Compound, Symmetry, Method, Result
NaH3O2, Pbca, r2SCAN+D3(BJ)-ATM, conventional cell volume (48 atoms) 410.6 Å³; volume per atom 8.555 Å³
Si7C, P-43m, DFT (LDA), unit cell volume 134.0 Å³; number of atoms in the cell 8; volume per atom 16.75 Å³
W6Fe3Mn12NiNaO36, P1, r2SCAN+U, unit cell volume (Z = 1) 701.5 Å³
NiV5, P6_3/mmc, MACE-MPA-0 (machine-learned potential), cell volume V (Z = 2) 160.1 Å³; volume per atom 13.35 Å³
Zn4CdTe5, R3m, SevenNet-l3i5 (machine-learned potential), unit cell volume (hexagonal axes) 927.5 Å³; number of formula units Z 3
Al2AsSb, R3m, PET-OMAD-S (machine-learned potential), "conventional cell volume (hexagonal axes, 12 atoms) 311.3 Å³; volume per atom 25.94 Å³"
Bi3Te4, C2/m, r2SCAN+D3(BJ), unit-cell volume (Z = 2) 482.2 Å³
SrNaSb, Pnma, r2SCAN+rVV10, unit cell volume (12 atoms) 378.7 Å³; volume per atom 31.56 Å³
CdHgTl2Cl2, P-4m2, DFT-PBEsol, unit cell volume 167.1 Å³; number of formula units Z 1
C10H2F2O2S2, C2/c, HSE06+D3, volume of the unit cell 1941 Å³; number of atoms in the cell 144
NiCo2Zr2, Immm, DFT-PBEsol, unit cell volume 146.1 Å³; number of formula units Z 2
TiLu2O5, Cmcm, r2SCAN+D3(BJ)-ATM, unit-cell volume 441.2 Å³; number of atoms in the cell 32; volume per atom 13.79 Å³